RPBE against the same mixture relaxed again predicts that ZnHfO$_{3}$ in R$\bar{3}$c, no. 167 (compare: mixture) has an energy in RPBE above the mixture of its competing phases of 66 meV per atom.
RPBE against the same mixture relaxed again predicts that chalcopyrite AuInTe$_{2}$ (compare: mixture) has an energy in RPBE above the mixture of its competing phases of -14 meV per atom.